When YIn3N4 (Pm-3m) is calculated with DFT (r2SCAN), the cell volume (Z = 1) is 105.9 Å³ and the volume per atom is 13.24 Å³.
When InAl3As3Bi (P3m1) is calculated with DFT-PBEsol, the cell volume is 210.0 Å³, the number of formula units Z is 1 and the volume per atom is 26.26 Å³.
When Ba3ScMn2O9 (P-3m1) is calculated with DFT-PBEsol, the cell volume is 183.5 Å³ and the number of formula units Z is 1.
We ran DFT (r2SCAN) on Ti4Si3Ge (Fmmm) and found that its cell volume is 475.2 Å³ and its number of formula units Z is 4.
When lithium aluminum disulfide (LiAlS2) (R3m) is calculated with LAK, the cell volume (hexagonal axes, Z = 3) is 238.4 Å³ and the volume per atom is 19.87 Å³.
When Ba5V5O14 (P-3m1) is calculated with r²SCAN+U, the cell volume (24 atoms) is 350.2 Å³.
When Cd2SiO4 (Fddd) is calculated with MACE-MPA-0 (machine-learned potential), the cell volume is 733.1 Å³, the number of atoms in the cell is 56 and the volume per atom is 13.09 Å³.
We ran PBE0 on AgCuHgSnS4 (I-4) and found that its cell volume (Z = 2) is 369.6 Å³ and its volume per atom is 23.10 Å³.